DFT results

## NbPt5Si (P4/mmm), (001) surface
r2SCAN+rVV10 results
surface formation energy: 1.75 J/m²

## YNiIn (P-62m), (11-20)-oriented surface, no spin
r2SCAN results
surface formation energy: 1.36 J/m²

## YZn11Al (C2/m), (021) surface
r2SCAN results
surface formation energy: 1.08 J/m²

## TbFe6Sn4 (R-3m), (02-21)-oriented surface
r2SCAN results
surface formation energy: 1.01 J/m²

## Ni3O4 (Fd-3m), (100)-oriented surface, terminated by half a plane of Ni over Ni2O4
r2SCAN results
surface formation energy: 1.27 J/m²

## Pt5Al2O4 (R-3m), (0001) surface
r2SCAN results
surface formation energy: 1.27 J/m²

## La2Te2S (Cmc21), (023) surface
r2SCAN+rVV10 results
surface formation energy: 0.67 J/m²

## FePt5 (P-62m), (10-10)-oriented surface, 8.2 Å film
r2SCAN results
surface formation energy: 2.14 J/m²

## SmAuSn (P63mc), (10-10)-oriented surface, terminated by half a plane of Sm over AuSn
r2SCAN results
surface formation energy: 1.35 J/m²

## PdSeI2 (P-1), (010)-oriented surface, 19.0 Å film
LDA results
remark: doubtful: it includes the strain energy of another functional's geometry
surface formation energy: 0.54 J/m²

## In2Ga2AlN5 (C2), (100)-oriented surface, 11.1 Å film
r2SCAN results
surface formation energy: 2.57 J/m²

## La10S19 (P42/n), (101)-oriented surface, terminated by half a plane of S over LaS
r2SCAN results
surface formation energy: 0.79 J/m²